Simulation summary

Li<sub>4</sub>CuBeSi<sub>2</sub> (P-6m2) by r²SCAN -> unit cell volume 115.0 Å³, number of atoms in the cell 8, volume per atom 14.38 Å³
Sc2InBN4 (Pm) by HSE06 -> unit cell volume (Z = 1) 98.26 Å³
Cu8Ga (I4/mmm) by MACE-MPA-0 (machine-learned potential) -> unit cell volume (Z = 2) 221.4 Å³, volume per atom 12.30 Å³
NiV<sub>2</sub>Te<sub>2</sub>O<sub>10</sub> (P-1) by r²SCAN+U -> unit cell volume 178.7 Å³, number of formula units Z 1, volume per atom 11.91 Å³
Ca<sub>6</sub>N<sub>2</sub>SbAs (Fm-3m) by r²SCAN -> unit cell volume (40 atoms) 889.1 Å³
beta-zinc pyrovanadate (C2/m) by PBEsol -> unit cell volume (22 atoms) 264.0 Å³
V<sub>4</sub>GaSn (P4/mmm) by r²SCAN -> unit cell volume 88.17 Å³, number of formula units Z 1, volume per atom 14.70 Å³
cubic SrNbO<sub>3</sub> by SevenNet-l3i5 (machine-learned potential) -> unit cell volume 68.46 Å³, number of formula units Z 1
Sc<sub>2</sub>MnS<sub>4</sub>Cl<sub>2</sub> (I4/mmm) by LDA -> unit cell volume (18 atoms) 475.7 Å³
Na<sub>2</sub>Ti<sub>2</sub>O<sub>4</sub>(OH)<sub>2</sub>·H<sub>2</sub>O (P2) by r²SCAN+rVV10 -> unit cell volume 142.3 Å³, number of atoms in the cell 15
MgCuO2 (P-6m2) by LDA -> unit cell volume 42.18 Å³, number of atoms in the cell 4
C<sub>4</sub>H<sub>5</sub>BrAtN<sub>3</sub> (P-1) by rVV10 -> unit cell volume (Z = 2) 398.3 Å³